Computed values

## Pb3TiO5 (space group P21/m)
r2SCAN+rVV10 results
remark: no self-trapped carrier was found
hole self-trapping energy: 0.00 eV

## Mg3ZnS4 (space group Pmn2_1)
r2SCAN results
hole self-trapping energy: 0.10 eV
depth of the self-trapped hole's level: 1.50 eV